Calculated properties

SrIr$_{2}$Ge$_{2}$ in Fmmm, #69 was studied in HSE06, where its cell volume V equals 377.5 Å³ and its number of formula units Z equals 4. AlRhH$_{6}$ in R$\bar{3}$m, #166 was studied in r2SCAN, where its cell volume V (hexagonal axes, Z = 3) equals 160.5 Å³. TiSi$_{4}$C$_{5}$ in Imm2, #44 was studied in r2SCAN, where its cell volume V (20 atoms) equals 217.5 Å³. SrCa2LaNi in P4/mmm was studied in PET-OMat-S (machine-learned potential), where its cell volume V equals 181.5 Å³ and its number of formula units Z equals 1. Within r2SCAN, ScMgIn in P$\bar{6}$2m, #189 is found to have a cell volume V (Z = 3) of 205.4 Å³ and a volume per atom of 22.82 Å³. Within PBE, CaZn$_{2}$Sb$_{2}$ in P$\bar{3}$m1, #164 is found to have a cell volume V of 132.7 Å³, a number of formula units Z of 1 and a volume per atom of 26.54 Å³. Within r2SCAN, BaSrAuO$_{3}$ in C2/m, #12 is found to have a cell volume V (Z = 4) of 412.8 Å³. Within PET-OMat-S (machine-learned potential), Cs$_{2}$PbGeIBr$_{5}$ in I4mm, #107 is found to have a cell volume V (20 atoms) of 819.0 Å³. Within OFR2, Sr$_{3}$Hf$_{2}$TiPt$_{6}$ in Cmmm, #65 is found to have a cell volume V (Z = 2) of 491.2 Å³ and a volume per atom of 20.47 Å³. Sr2TiGeO6 in Fm-3m was studied in OFR2, where its cell volume V equals 457.1 Å³ and its number of formula units Z equals 4. Within SevenNet-l3i5 (machine-learned potential), Nb$_{2}$CoNiSi$_{2}$ in R$\bar{3}$m, #166 is found to have a cell volume V (hexagonal axes) of 278.9 Å³ and a number of formula units Z of 3. Ba$_{2}$PbSb$_{2}$O$_{8}$ in R$\bar{3}$m, #166 was studied in r2SCAN, where its cell volume V (hexagonal axes, 39 atoms) equals 668.1 Å³ and its volume per atom equals 17.13 Å³.